formula, symmetry, theory, result
monoclinic ILa2Ni2, #11, r²SCAN+rVV10, unit cell volume (Z = 2) 258.2 Å³
cubic CoMnSnTi, #216, HSE12, unit cell volume 214.9 Å³; number of formula units Z 4
tetragonal caesium perrhenate, #141, MACE-MPA-0+D3(BJ) (machine-learned potential), conventional cell volume (Z = 4) 540.0 Å³; volume per atom 22.50 Å³
rhombohedral Br6InNa2Sb, #146, LDA, "unit-cell volume (hexagonal axes, 30 atoms) 892.3 Å³"